Calculated properties

As1 Cd1 Na1 O4 (space group Pnma, orthorhombic) / DFT-r2SCAN / optical dielectric constant: 3.06 / ε_ionic: 3.96 / refractive index n: 1.75 / n_max − n_min: 0.026 / below-bandgap Fresnel reflectance: 0.074 / electronic polarizability: 9.32 Å³ per formula unit
PbFCl-type NdSeF / DFT-HSE06 / optical dielectric constant: 5.84 / refractive index n: 2.42 / n_max − n_min: 0.340 / below-bandgap Fresnel reflectance: 0.172 / electronic polarizability: 8.61 Å³ per formula unit
Ni3V2O8 (space group Cmce) / DFT-HSE06 / optical dielectric constant: 4.71 / refractive index n: 2.17 / n_max − n_min: 0.024 / below-bandgap Fresnel reflectance: 0.136 / electronic polarizability: 18.3 Å³ per formula unit
O8 Ta2 Zn3 (space group C2/c, monoclinic) / DFT-HSE06 / optical dielectric constant: 3.87 / refractive index n: 1.97 / n_max − n_min: 0.066 / below-bandgap Fresnel reflectance: 0.106 / electronic polarizability: 18.6 Å³ per formula unit
lithium beryllium silicate (space group Pc, monoclinic) / DFT-r2SCAN / optical dielectric constant: 2.67 / ε_ionic: 3.46 / refractive index n: 1.63 / n_max − n_min: 0.016 / below-bandgap Fresnel reflectance: 0.058 / electronic polarizability: 5.99 Å³ per formula unit [lab value: refractive index 1.633 (at 589 nm, greatest principal value)]
LiFeSe4O10 (space group Pnc2) / r²SCAN+U and HSE06 / optical dielectric constant: 3.90 / ε_ionic: 8.48 / refractive index n: 1.97 / n_max − n_min: 0.059 / below-bandgap Fresnel reflectance: 0.107 / electronic polarizability: 24.7 Å³ per formula unit
K1 Na1 Te1 (space group Pnma, orthorhombic) / DFT-HSE06 / optical dielectric constant: 4.01 / refractive index n: 2.00 / n_max − n_min: 0.007 / below-bandgap Fresnel reflectance: 0.111 / electronic polarizability: 11.9 Å³ per formula unit
Li1 O2 Tb1 (space group Pnma, orthorhombic) / DFT-r2SCAN / optical dielectric constant: 3.59 / ε_ionic: 11.1 / refractive index n: 1.89 / n_max − n_min: 0.114 / below-bandgap Fresnel reflectance: 0.095 / electronic polarizability: 5.56 Å³ per formula unit